La4O4Se3 in Amm2
functional: HSE06+D3
conventional cell volume: 444.0 Å³
number of formula units Z: 2